Au2P2Se6 in No. 12 by r²SCAN+rVV10 => elastic constant (C46) -0.7 GPa
C14H22Cu3O16S2 in No. 2 by r²SCAN+rVV10 => elastic constant (C11) 27.8 GPa, elastic constant (C12) 11.0 GPa, elastic constant (C13) 14.1 GPa, elastic constant (C22) 30.7 GPa, elastic constant (C23) 22.9 GPa, elastic constant (C33) 33.5 GPa